[HSE06] Mg7CaSi8O24 (P1): theoretical direct band gap = 6.72 eV, theoretical E_g (with SOC) = 6.72 eV
[r2SCAN+U] α-manganese pyrovanadate: theoretical direct band gap = 1.32 eV; vs experiment: Mn2V2O7 (phase not stated): smallest direct gap = 1.75 eV (film, optical, Tauc plot)